DFT results

[r2SCAN+rVV10 shifted to the HSE06 gap] Tl4Tb3ErS8 [R-3m]: refractive index at 589 nm (across c) = 2.73, refractive index at 589 nm (along c) = 2.83
[r2SCAN] Sc₄N₂S₃ [C2/m], at 600 K: lattice thermal conductivity = 4.3 W/(m K), isotopically pure lattice thermal conductivity = 4.3 W/(m K), lattice thermal conductivity in 100 nm grains = 3.3 W/(m K), lattice thermal diffusivity = 1.9 mm²/s, isochoric heat capacity = 2.25 MJ/(m³ K), heat capacity weighted anharmonic linewidth percent of frequency = 2.5
[r2SCAN] molybdenum zinc nitride (Mo₃Zn₂N) [P4₁32]: plasma frequency = 2.27 eV, rms Fermi velocity = 2.17 ×10⁵ m/s, resistivity times mean free path = 22.4 ×10⁻¹⁶ Ω m²
[r2SCAN+rVV10] barium indium bismuth oxide (Ba₂InBiO) [P2₁/m]: shear modulus = 17.8 GPa, Young's modulus = 45.5 GPa, Poisson ratio = 0.28, density = 6.22 g/cm³, hydrostatic bulk modulus = 33.2 GPa, universal anisotropy index = 1.2
[r2SCAN+U] Mn₃OF₅ [P2/m]: energy above hull = 46 meV/atom, density = 4.09 g/cm³
[r2SCAN+U] SmFe3(BO3)4 [R32] (remark: 4f levels left out): energy above hull = 16 meV/atom, density = 4.54 g/cm³, net moment without 4f moments = 0.00 μB per formula unit
[r2SCAN] α-quartz SiO₂: lowest optical phonon at the zone centre (negative if imaginary) = 129.4 cm⁻¹, mean lattice thermal conductivity at 300 K = 7.053 W/(m K), lattice thermal conductivity across the c axis at 300 K = 5.506 W/(m K), lattice thermal conductivity along the c axis at 300 K = 10.15 W/(m K), mean lattice thermal conductivity at 300 K with a single isotope of each element = 7.069 W/(m K); vs measured: thermal conductivity 7.6 W/(m K) (low-quartz, 298 K, average over crystal directions), thermal conductivity 6.8 W/(m K) (α-quartz, single crystal, in the basal plane, 273 K), thermal conductivity 10 W/(m K) (quartz, single crystal, along c, 300 K)
[r2SCAN] Zr2CoGe2 [C2/m]: volume = 17 Å³/atom
[r2SCAN] La-Mg-Au-In compound LaMg₂Au₄In [R3̄m]: quadrupole coupling size (Mg) = 8.21 MHz, highest NQR line (Mg) = 2.46 MHz, field gradient Vzz (In) = 1.16 ×10²¹ V/m², field gradient's asymmetry (In) = 0.00, quadrupole coupling size (In) = 21.7 MHz, highest NQR line (In) = 3.61 MHz
[HSE06] C₁₆H₁₂BrNO₃ [P1̄]: computed least direct gap = 3.46 eV, computed band gap with spin-orbit coupling = 3.44 eV
[r2SCAN+rVV10] TiNI homobilayer (remark: this method failed a lab check: normal stiffness): normal stiffness = 42.6 GPa/nm
[r2SCAN] V-Co-Al compound V₂CoAl [I4/mmm]: electrons per atom (filled shells, V 3d) = 4.0, band centre from the Fermi level (filled shells, V 3d) = -1.64 eV, electrons per atom (filled shells, Co 3d) = 7.9, band centre from the Fermi level (filled shells, Co 3d) = -2.22 eV, electrons per atom (filled shells, Al 3p) = 2.6, band centre from the Fermi level (filled shells, Al 3p) = -3.17 eV
[r2SCAN+rVV10] TaF₂Cl₂ [P2/c], at 4.5 GPa: lowest optical phonon at the zone centre (negative if imaginary) = 76.12 cm⁻¹
[PBEsol] Nb-V-Rh compound Nb₂V₃Rh [P6₃/mmc]: bulk modulus = 219 GPa
[PET-OMat-S (machine-learned potential)] barium telluride (BaTe₃) [P4̄2₁m] (remark: doubtful): volume = 36 Å³/atom
[r2SCAN with HSE06 band edges] Al₂Cu₂Se₃S [C2], Vac_{Al} defect, in the growth that favours it most: formation energy with Fermi level at valence band top (charge -3) = 5.23 eV
[HSE06] C₆H₂₄Ba₂N₂NiO₂₄ [P1̄]: computed least direct gap = 4.91 eV
[rVV10] C₁₀H₁₀Fe [P2₁/c], at 4 GPa (remark: doubtful): mean electron mass = 2.64 m_e
[r2SCAN] strontium platinum osmium oxide (SrPtOsO₆) [P312]: effective density of valence states at 300 K = 4.3e+20 per cm³, distance to the next valence band of its spin = 0.16 eV, distance to the valence top of the other spin = 0.55 eV
[PBEsol] yttrium gallium vanadium oxide (YGaV₂O₈) [I4̄], on the lattice of YScV2O8: lowest optical phonon at the zone centre (negative if imaginary) = -88.46 cm⁻¹, mean electronic relative permittivity = 6.074, long-wavelength refractive index (mean over directions) = 2.465, birefringence (extraordinary less ordinary index) = -0.193
[r2SCAN+rVV10] Cs5BiO4F2 [Amm2]: energy above hull = 39 meV/atom, cohesive energy = 3.54 eV/atom, density = 5.07 g/cm³, formation energy with spin-orbit coupling = -1.879 eV/atom
[PBE0] Be [P6₃/mmc]: lattice constant a = 2.264 Å, lattice constant c = 3.548 Å; vs measured: a = 2.27, c = 3.59 Å (hcp, 298 K)
[r2SCAN+U+rVV10] Mn2GeI6 [P-31m]: energy above hull = 0.0 meV/atom, density = 5.04 g/cm³, formation energy with spin-orbit coupling = -0.650 eV/atom
[r2SCAN] BaRhF5 [P212121]: mean Bader basin volume (Ba) = 23.0 Å³, mean Bader basin volume (Rh) = 11.7 Å³, mean Bader basin volume (F) = 12.9 Å³